Computed values

Task: estimate the r²SCAN with HSE06 band edges result for a nitrogen vacancy (VN) in zinc-blende gallium nitride.
Answer: zero-phonon transition energy for electron capture by the q = +2 defect 2.71 eV, reorganization energy for electron capture by the q = +2 defect 0.84 eV, mean phonon energy Eph for capture of an electron by the +2 charge state 38 meV, lower bound on the Huang–Rhys factor S for electron capture in charge state +2 21.8, classical energy barrier to non-radiative electron capture by the defect in charge state +2 1.05 eV and emission maximum assuming radiative electron capture by a center of charge +2 1.87 eV

Task: estimate the r²SCAN+rVV10 with HSE06 band edges result for a lithium vacancy (VLi) in tetragonal lithium aluminum telluride in #122 (remark: further charges may be stable).
Answer: zero-phonon transition energy for electron capture by the q = 0 defect 2.43 eV, reorganization energy for electron capture by the q = 0 defect 0.27 eV, mean phonon energy Eph for capture of an electron by the 0 charge state 31 meV, lower bound on the Huang–Rhys factor S for electron capture in charge state 0 8.6, classical energy barrier to non-radiative electron capture by the defect in charge state 0 4.44 eV and emission maximum assuming radiative electron capture by a center of charge 0 2.17 eV